Calculated properties

| Formula | Space group | Case | Method | Remark | Result |
|---|---|---|---|---|---|
| InGaZnO4 | P2/m | W on In's site next to interstitial H, an ordered alloy | PBE0 | W_In–H_i(+4) may not be converged | transition level above valence band (+4/+3) 2.12 eV |
| cubic BAs | F-43m, no. 216 | complex formed by a vacant As site and Si substituting for As | r²SCAN | Si_As–v_As(+1) can rearrange into a lower defect; Si_As–v_As(0) can rearrange into a lower defect; at or just beyond a band edge in HSE06 | transition level above valence band (+1/0) -0.35 eV |